{"compound": "Ga5AlP5As", "space_group": "P3m1", "method": "DFT (PBEsol)", "unit cell volume (12 atoms) [Å³]": 246.7, "volume per atom [Å³]": 20.56}